crystal  space group  case  theory  remark  result
triclinic intermetallic V3W3Mo  P-1  -  DFT-r2SCAN  -  second-order elastic constant C44 116 GPa; second-order elastic constant C55 89.7 GPa; second-order elastic constant C66 84.4 GPa; second-order elastic constant C14 2.1 GPa; second-order elastic constant C15 -36.2 GPa; second-order elastic constant C16 -6.1 GPa
ScAlN2  Pmc21  -  DFT-r2SCAN  signs depend on the cell's orientation  ionic Pockels tensor component r23^ion -1.25 pm/V; ionic Pockels tensor component r13^ion -1.12 pm/V; ionic Pockels tensor component r51^ion -0.13 pm/V; ionic Pockels tensor component r42^ion -0.07 pm/V; ionic Pockels tensor component r33^ion -0.76 pm/V
rhombohedral Ti2B (titanium boride)  R-3m  -  DFT-HSE06  -  softest optical mode frequency at q = 0 (negative if unstable) 271.7 1/cm
BiI2F  Immm  -  DFT-HSE06  -  calculated Eg^dir 3.13 eV; calculated electronic band gap Eg with SOC included 1.99 eV; calculated min. direct gap (incl. SOC) 2.08 eV
VRuRhPt  Pmmm  -  DFT-r2SCAN  -  Fermi-level density of states 0.48 per eV per atom
monoclinic PbZnSeTe  Cc  -  DFT-PBEsol  -  volumetric mass density 7.011 g/cm^3; mean nearest-neighbour (NN) spacing 2.595 Å; lattice parameter a 8.733 Å; unit cell dimension b 10.88 Å; c 6.434 Å; cell angle beta (conventional cell) 132.1 deg
tetragonal BaReO4 (barium rhenium oxide)  I41/a  -  DFT-r2SCAN  -  E_f -2.35 eV per atom
Hf3W on amorphous HfO2  -  -  r²SCAN with HSE06 band edges  a learned potential made the glass; doubtful  ΦBp 4.513 eV
Cu4S2Cl5  P-1  -  DFT-r2SCAN  -  second-order elastic constant C45 5.3 GPa; second-order elastic constant C46 3.0 GPa; second-order elastic constant C56 3.4 GPa
La2CoPtN  P4/mmm  -  DFT-r2SCAN  -  G-modulus 41.9 GPa; Young's modulus 112 GPa; Poisson ratio 0.33; volumetric mass density 9.18 g/cm^3; hydrostatic bulk modulus 110 GPa; universal anisotropy index (5G_V/GR + KV/KR − 6) 1.6
strontium molybdate (001)/arsenic telluride (001) interface  -  -  r²SCAN+rVV10  -  W_sep 0.29 J/m²; minimum distance across the interface d_min 2.90 Å; interface dipole 0.08 eV
orthorhombic TaRuSe4 (tantalum ruthenium selenide)  Pmn21  -  r²SCAN+rVV10  -  E_f -0.72 eV per atom
triclinic Zn2In2GaGe (zinc indium gallium germanide)  P1  -0.8% biaxial strain in the (001) plane  DFT-r2SCAN  -  mean density of states in a window of roughly ±0.2 eV centred on EF 0.313 states/eV per atom; E(ε) − E(0) 0.969 meV per atom; average in-plane stress (σxx + σyy)/2 (tensile > 0) -0.978 GPa
CuGe13Si17P  Pm  -  DFT-r2SCAN  -  ρλ along the worst axis 583 ×10⁻¹⁶ Ω m²
IrPdZnGa  P4mm  -  DFT-r2SCAN  -  n(Ir 5d) per atom summed over filled states 8.3; occupied Ir 5d band centre relative to EF -3.25 eV; n(Pd 4d) per atom summed over filled states 9.4; occupied Pd 4d band centre relative to EF -3.80 eV; n(Zn 3d) per atom summed over filled states 10; occupied Zn 3d band centre relative to EF -7.64 eV
monoclinic Hf3N2O3  Cm  Se on the N site (site 1 of 4), 1 in 8  DSH  doubtful  calculated largest spacing between adjacent energy levels near the Fermi level 1.756 eV
tetragonal ZrO2 (zirconium oxide)  P42/nmc  Rh on the Zr site  DFT-HSE06  further charges may be stable  charge-state transition level (3+/2+) referenced to the VBM 0.73 eV; charge-state transition level (3+/2+) under the CBM 4.99 eV; charge-state transition level (2+/0) referenced to the VBM 1.65 eV; charge-state transition level (2+/0) under the CBM 4.07 eV; charge-state transition level (0/-) referenced to the VBM 2.44 eV; charge-state transition level (0/-) under the CBM 3.28 eV
face-centered cubic Tm  -  -  DFT-r2SCAN  -  second-order elastic constant C11 58.4 GPa; second-order elastic constant C12 32.3 GPa; second-order elastic constant C44 30.1 GPa
orthorhombic intermetallic AgTaNbMo3  Cmm2  -  DFT-r2SCAN  -  E_f 0.12 eV per atom
orthorhombic Tl2CaCl3F  Immm  -  r²SCAN+rVV10  -  atomic volume 27.1 Å^3/atom
orthorhombic CrRuO5 (chromium ruthenium oxide)  Immm  -  r²SCAN+rVV10  -  volumetric mass density 5.07 g/cm^3; energy above the lowest-energy combination of other phases 169 meV per atom; E_coh 4.86 eV per atom; DOS at the Fermi level 0.13 per eV per atom
Ag2Ga2TeSe3  C2  -  HSE06 + SOC  -  intrinsic conductivity normalised by the relaxation time τ at 900 K 0.0013 ×10¹⁸ per Ω m s
monoclinic Cu3AsSe3S  Cm  -  DFT-r2SCAN  -  bulk-to-shear modulus ratio 2.51; P-wave velocity VP 4.49 km/s; transverse elastic wave velocity vt 2.29 km/s; average acoustic velocity 2.57 km/s; Debye characteristic temperature 279 K; κL,min 0.67 W/m·K
monoclinic intermetallic Zr2Rh4Zn3  C2/m  -  DFT-r2SCAN  -  unscreened plasma energy of the conduction electrons 3.89 eV; minimum principal-axis bare plasma energy ħω_p,min 3.70 eV; lowest-energy plasmon 13.78 eV; fraction of incident sunlight absorbed by an opaque specimen 44 %; daylight transmittance of a 10 nm film 23 %; hyperbolic bandwidth 0.00 eV